First-principles data

HSE06 with spin–orbit coupling run on Al0.375Ga0.625As0.8125P0.1875/Hg0.125Zn0.125Mg0.75S0.6875Se0.3125 on GaAs(110) (remark: this method failed a lab check: barrier for electrons) finished: conduction band offset (second layer relative to the first layer) = -0.584 eV
DFT-r2SCAN run on SrNbOsGa in F-43m finished: calculated minimum direct energy gap = 0.773 eV
DFT-r2SCAN run on YCuZnP2 in P3m1, absolute temperature 300 K finished: phonon frequency at 50% of cumulative κ_lat (grain size 100 nm) = 73 cm-1, phonon frequency at 90% of cumulative κ_lat (grain size 100 nm) = 152 cm-1
PET-OMAD-S (machine-learned potential) run on Ta3Pd2 in I4/mmm, (100) plane strained biaxially by +3% finished: atomic volume = 16.7 Å^3/atom